First-principles data

r2SCAN and r2SCAN+rVV10 run on In3AsS3 (Cm, No. 8) (remark: signs depend on the cell's orientation) finished: electro-optic coefficient r31 = 1.65 pm/V, electro-optic coefficient r33 = -1.28 pm/V, electro-optic coefficient r13 = -0.91 pm/V, electro-optic coefficient r21 = -0.46 pm/V
DFT-r2SCAN run on Bi10Mo3O24 (C2, No. 5) (remark: signs depend on the cell's orientation) finished: electro-optic coefficient r32 = 0.07 pm/V, electro-optic coefficient r41 = 0.00 pm/V
DFT-r2SCAN run on CuBSeS (I212121, No. 24) (remark: signs depend on the cell's orientation) finished: electro-optic coefficient r41 = 1.05 pm/V, electro-optic coefficient r52 = 0.66 pm/V, electro-optic coefficient r63 = 0.51 pm/V
DFT-r2SCAN run on Zn4P6N12Se (I-43m) (remark: signs depend on the cell's orientation) finished: electro-optic coefficient r41 = -0.79 pm/V
DFT-r2SCAN run on Sr2LaNbN4 (Pmn21, No. 31) (remark: signs depend on the cell's orientation) finished: electro-optic coefficient r33 = 7.45 pm/V, electro-optic coefficient r23 = -3.38 pm/V, electro-optic coefficient r13 = -2.91 pm/V, electro-optic coefficient r42 = -1.51 pm/V, electro-optic coefficient r51 = -1.38 pm/V
DFT-r2SCAN run on LaVN3 (P1, No. 1) (remark: signs depend on the cell's orientation) finished: electro-optic coefficient r33 = -8.94 pm/V, electro-optic coefficient r51 = -4.29 pm/V, electro-optic coefficient r11 = 3.44 pm/V, electro-optic coefficient r13 = -3.21 pm/V, electro-optic coefficient r22 = 2.99 pm/V, electro-optic coefficient r32 = -2.08 pm/V
DFT-r2SCAN run on KCa(CO3)F (P-6m2) (remark: signs depend on the cell's orientation) finished: electro-optic coefficient r22 = -4.05 pm/V
DFT-r2SCAN run on KSr(CO3)F (P-6m2, No. 187) (remark: signs depend on the cell's orientation) finished: electro-optic coefficient r22 = -4.89 pm/V
DFT-r2SCAN run on Zn2TiON2 (Cmc21) (remark: signs depend on the cell's orientation) finished: electro-optic coefficient r33 = -4.35 pm/V, electro-optic coefficient r51 = 1.80 pm/V, electro-optic coefficient r13 = 1.38 pm/V, electro-optic coefficient r42 = 1.12 pm/V, electro-optic coefficient r23 = 0.58 pm/V
r2SCAN and r2SCAN+rVV10 run on Rb2S5 (P212121, No. 19) (remark: signs depend on the cell's orientation) finished: electro-optic coefficient r41 = 1.45 pm/V, electro-optic coefficient r52 = 0.87 pm/V, electro-optic coefficient r63 = 0.40 pm/V
r2SCAN and r2SCAN+rVV10 run on CuInSe2 (I-42m, No. 121) (remark: signs depend on the cell's orientation) finished: electro-optic coefficient r41 = 4.70 pm/V, electro-optic coefficient r63 = 2.84 pm/V
DFT-r2SCAN run on Ge3Si13 (P1, No. 1) (remark: signs depend on the cell's orientation) finished: electro-optic coefficient r23 = 0.00 pm/V, electro-optic coefficient r31 = 0.00 pm/V, electro-optic coefficient r42 = 0.00 pm/V, electro-optic coefficient r63 = 0.00 pm/V, electro-optic coefficient r41 = 0.00 pm/V, electro-optic coefficient r52 = 0.00 pm/V
r2SCAN and r2SCAN+rVV10 run on ScInSe3 (Cmc21, No. 36) (remark: signs depend on the cell's orientation) finished: electro-optic coefficient r13 = 2.02 pm/V, electro-optic coefficient r23 = 1.62 pm/V, electro-optic coefficient r33 = 1.62 pm/V, electro-optic coefficient r42 = 0.47 pm/V, electro-optic coefficient r51 = 0.12 pm/V